[HSE06] In3Ga4Sb3Te6 (F222, orthorhombic): calculated least direct gap = 0.86 eV, density = 5.41 g/cm³, energy above competing phases = 37 meV/atom
[r2SCAN] PbCu3TeO7 (Pnma, orthorhombic): hole mass (along b) = 2.4 m_e, hole mass (along a) = 23 m_e, hole mass (along c) = 28 m_e